DFT results

According to hybrid DFT (HSE06), conduction electrons in TbH$_{3}$ in P$\bar{3}$c1 has a Seebeck coefficient at 300 K (doping 1e+18 per cm³) of -378 μV/K, a Seebeck coefficient at 300 K (doping 1e+19 per cm³) of -192 μV/K and a Seebeck coefficient at 300 K (doping 1e+20 per cm³) of -57 μV/K.